DFT results

When In2Ga2AlAs5 (space group Imm2) is calculated with DFT (r2SCAN), the unit cell volume is 498.9 Å³ and the number of formula units Z is 2.

When D019 MgCd3 (space group P63/mmc) is calculated with r2SCAN+SOC, the cell volume V is 168.0 Å³ and the number of formula units Z is 2.

We ran HISS on zirconium cobalt nickel germanide (Zr₂CoNiGe₂) (space group Pmc2₁, No. 26) and found that its cell volume is 182.4 Å³ and its number of formula units Z is 2.

When Pr₂O₂S (praseodymium oxysulfide) (space group P-3m1, No. 164) is calculated with DFT (r2SCAN), the volume of the conventional unit cell (5 atoms) is 96.20 Å³.

We ran DFT-PBE on gallium scandium oxide (GaSc₃O₆) (space group R-3, No. 148) and found that its cell volume V (hexagonal axes) is 358.7 Å³ and its number of formula units Z is 3.

We ran LC-ωPBE on rubidium potassium sodium phosphide (RbKNaP) (space group P6₃mc, No. 186) and found that its unit cell volume is 250.7 Å³ and its number of atoms in the cell is 8.

When HfTiO4 (space group P-4m2) is calculated with DFT-PBEsol, the cell volume (6 atoms) is 61.45 Å³.

We ran DFT-PBEsol on Ga3AlSb4 (space group P-4m2) and found that its volume of the conventional unit cell (8 atoms) is 229.4 Å³.

We ran HSEsol on Ta2Mn3Au (space group P63/mmc) and found that its volume of the unit cell is 163.3 Å³ and its number of formula units Z is 2.

We ran r2SCANh on Cu₉Al₂₇SbAs₁₇Se₁₈ (space group Pmm2, No. 25) and found that its unit cell volume is 1608 Å³ and its number of formula units Z is 1.

We ran r2SCAN+U on Li4Mn2Si3O10 (space group C2/c) and found that its unit cell volume is 839.0 Å³, its number of formula units Z is 4 and its volume per atom is 11.04 Å³.

We ran DFT (r2SCAN) on chromium tin nitride (Cr₃SnN) (space group P-4m2, No. 115) and found that its cell volume V is 69.30 Å³ and its number of formula units Z is 1.

When 18R-zinc sulfide is calculated with DFT-PBE, the unit cell volume (hexagonal axes) is 726.7 Å³ and the number of atoms in the cell is 36.

When chalcopyrite MgSnAs₂ is calculated with DFT (LDA), the conventional cell volume is 428.1 Å³ and the number of formula units Z is 4.

We ran PET-OMAD-S+D3(BJ) (machine-learned potential) on MgLa2SnO6 (space group R-3) and found that its unit cell volume (hexagonal axes) is 382.9 Å³ and its number of formula units Z is 3.

We ran DFT (r2SCAN) on strontium aluminum phosphide (Sr₃Al₅P) (space group Pmmn, No. 59) and found that its cell volume V (18 atoms) is 448.6 Å³ and its volume per atom is 24.92 Å³.

When Ta₆Cd₃Ag intermetallic (space group Amm2, No. 38) is calculated with PET-OMAD-S (machine-learned potential), the cell volume V is 363.5 Å³ and the number of formula units Z is 2.

We ran PET-OMat-S (machine-learned potential) on Mg₄GeTeSe₄ (space group I4/m, No. 87) and found that its cell volume V is 448.4 Å³, its number of atoms in the cell is 20 and its volume per atom is 22.42 Å³.

We ran r2SCAN+rVV10 on strontium erbium fluoride (SrErF₅) (space group P2₁/c, No. 14) and found that its unit-cell volume (28 atoms) is 366.8 Å³.

We ran DFT (r2SCAN) on BeHg₄S₄Te (space group R3m, No. 160) and found that its unit-cell volume (hexagonal axes, 30 atoms) is 759.6 Å³ and its volume per atom is 25.32 Å³.

We ran DFT-PBE on IrNb (space group P4/mmm) and found that its unit cell volume is 32.19 Å³, its number of atoms in the cell is 2 and its volume per atom is 16.10 Å³.

We ran DFT-PBEsol on HfSnO4 (space group I41/a) and found that its volume of the unit cell (Z = 4) is 268.4 Å³.

We ran DFT (r2SCAN) on Sr2BiO (space group P4/nmm) and found that its cell volume (8 atoms) is 228.4 Å³ and its volume per atom is 28.55 Å³.

When wurtzite CdTe (space group P63mc) is calculated with DFT (r2SCAN), the unit-cell volume (Z = 2) is 141.2 Å³.